Simulation summary

compound & symmetry & functional & result \\
\hline
IrRhCoFe & Pmmm & r2SCAN & density of states at the Fermi level with spin-orbit coupling 0.59 per eV per atom; cohesive energy including spin-orbit coupling 5.28 eV per atom \\
Pt₄La₃As₄ & Immm & r2SCAN & density of states at the Fermi level with spin-orbit coupling 0.38 per eV per atom \\
Nb₂TaZr & P4/mmm & r2SCAN & density of states at the Fermi level with spin-orbit coupling 1.55 per eV per atom; cohesive energy including spin-orbit coupling 6.38 eV per atom \\
PtRh₆V₂ & C2/m & r2SCAN & density of states at the Fermi level with spin-orbit coupling 1.07 per eV per atom; cohesive energy including spin-orbit coupling 5.43 eV per atom \\
InTi₈Sb₂ & C2/m & r2SCAN & density of states at the Fermi level with spin-orbit coupling 0.56 per eV per atom \\
Ge₂AsTe₄ & C2/m & r2SCAN+rVV10 & density of states at the Fermi level with spin-orbit coupling 0.33 per eV per atom \\
Sc5Zn2Te & I4/mcm & r2SCAN & density of states at the Fermi level with spin-orbit coupling 0.59 per eV per atom \\
Ru₂VHf & Fm3̄m & r2SCAN & density of states at the Fermi level with spin-orbit coupling 0.46 per eV per atom; cohesive energy including spin-orbit coupling 6.22 eV per atom \\